{"formula": "FeGa4MgO8", "sg": "Cm", "xc": "r2SCAN+U and HSE06", "electronic permittivity": 3.64, "ionic permittivity": 6.98, "refractive index": 1.91, "birefringence": 0.003, "reflectance below the gap": 0.098, "electronic polarisability [Å³ per formula unit]": 16.3}
{"formula": "BaCuLaS2Se", "sg": "Cmcm", "xc": "HSE06", "electronic permittivity": 5.64, "refractive index": 2.37, "birefringence": 0.178, "reflectance below the gap": 0.166, "electronic polarisability [Å³ per formula unit]": 22.8}